Computed values

At the r2SCAN level, Ru2CoNi2Si10 (#160) shows a unit cell volume (hexagonal axes, Z = 3) of 611.1 Å³ and a volume per atom of 13.58 Å³.
According to PBE, Co5O8 (#216) has a conventional cell volume of 520.5 Å³ and a number of atoms in the cell of 52.
According to revPBE+D3, CdSb (#61) has a cell volume of 449.3 Å³, a number of atoms in the cell of 16 and a volume per atom of 28.08 Å³.
At the PBEsol level, InGaSe3 (#12) shows a unit cell volume of 487.6 Å³ and a number of atoms in the cell of 20.
According to PBE, AuCuSn2 (#164) has a volume of the conventional unit cell of 86.75 Å³ and a number of atoms in the cell of 4.
At the PBEsol level, Ca3Cu2Be2P4 (P-3m1) shows a cell volume V (11 atoms) of 188.8 Å³.
At the PBE+D3(BJ) level, Mg2H2SiO5 (Imm2) shows a cell volume V of 465.4 Å³ and a number of atoms in the cell of 40.
At the r2SCAN level, Ta5Ti3Si8 (Cm) shows a volume of the unit cell of 478.5 Å³, a number of atoms in the cell of 32 and a volume per atom of 14.95 Å³.
At the r2SCAN level, Sr2O(CN2) (C2/c) shows a unit-cell volume (Z = 4) of 390.5 Å³ and a volume per atom of 16.27 Å³.
According to PET-OMat-S (machine-learned potential), YZnIn2 (#123) has a volume of the conventional unit cell of 91.45 Å³, a number of formula units Z of 1 and a volume per atom of 22.86 Å³.
According to HSEsol, MgTa2C (R-3m) has a conventional cell volume (hexagonal axes) of 184.5 Å³ and a number of formula units Z of 3.
According to PBE, DyTbNi2Sb2 (#194) has a cell volume V of 253.3 Å³ and a number of formula units Z of 2.
According to PBEsol, BaPdAl (#198) has a cell volume V of 320.9 Å³ and a number of formula units Z of 4.
According to rVV10, hexagonal Ge2Sb2Te5 has a cell volume V of 284.4 Å³ and a number of atoms in the cell of 9.
According to r2SCAN+rVV10, Y8C3N (#166) has a unit cell volume (hexagonal axes, Z = 3) of 804.2 Å³ and a volume per atom of 22.34 Å³.
At the LDA level, NaSrSCl (#160) shows a volume of the unit cell (hexagonal axes) of 291.8 Å³ and a number of atoms in the cell of 12.
According to PBEsol, Na2LiO3 (Cm) has a unit cell volume of 302.2 Å³ and a number of formula units Z of 4.
According to PBEsol, Ca3Al2S6 (R3) has a unit cell volume (hexagonal axes, 33 atoms) of 802.6 Å³ and a volume per atom of 24.32 Å³.
At the PET-OMat-S (machine-learned potential) level, PdNiGeSi (#31) shows a cell volume V of 115.4 Å³, a number of formula units Z of 2 and a volume per atom of 14.43 Å³.
At the r2SCAN level, SrTa2Sb2O9 (#42) shows a unit-cell volume (Z = 4) of 780.6 Å³ and a volume per atom of 13.94 Å³.
At the r2SCAN level, HgCdSTe (#160) shows a unit cell volume (hexagonal axes) of 730.6 Å³ and a number of formula units Z of 6.
At the PBEsol level, beta-Sn3N4 (#176) shows a unit-cell volume (Z = 2) of 232.0 Å³ and a volume per atom of 16.57 Å³.
At the r2SCAN level, LiZr2N3 (#164) shows a unit-cell volume of 71.17 Å³ and a number of atoms in the cell of 6.
At the r2SCAN+U+rVV10 level, lepidocrocite (FeO(OH)) (#36) shows a cell volume (Z = 4) of 147.2 Å³.
At the EAM (force field) level, CoFeNi2 (#99) shows a volume of the conventional unit cell (4 atoms) of 44.51 Å³.
At the PBEsol level, Al3InSe4 (#221) shows a volume of the unit cell of 168.6 Å³, a number of formula units Z of 1 and a volume per atom of 21.08 Å³.
At the PBEsol level, ordered Ta0.25Nb0.75N (#8) shows a unit cell volume (16 atoms) of 166.9 Å³.
According to PBEsol, Sc4PtZnAlGa (#160) has a conventional cell volume (hexagonal axes) of 435.0 Å³ and a number of atoms in the cell of 24.
According to HISS, Zn4SSe2Te (C2/m) has a conventional cell volume of 315.0 Å³ and a number of formula units Z of 2.
According to PBEsol, Mg2CdF6 (#136) has a cell volume V (Z = 2) of 221.9 Å³ and a volume per atom of 12.33 Å³.
According to PBE, HfZrNbN3 (Imm2) has a cell volume of 138.3 Å³ and a number of formula units Z of 2.
According to PBE, LiBaB3S6 (#9) has a unit cell volume of 1020 Å³ and a number of formula units Z of 4.